At the MACE-MPA-0 (machine-learned potential) level, monoclinic GaSbO4 (P21/c) shows a cell volume V (Z = 2) of 134.7 Å³.